r²SCAN predicts that Zr2N2O (C2/m) has a cell volume V of 365.7 Å³ and a number of formula units Z of 6. r²SCAN predicts that YIr2Si2 (I4/mmm, no. 139) has a cell volume V (Z = 2) of 163.9 Å³ and a volume per atom of 16.39 Å³. r²SCAN predicts that SrMg2O3 (Immm, no. 71) has a cell volume V of 146.5 Å³, a number of atoms in the cell of 12 and a volume per atom of 12.21 Å³. PBE+D3(BJ) gives Se (P3_121, no. 152) a cell volume V of 73.32 Å³ and a number of atoms in the cell of 3.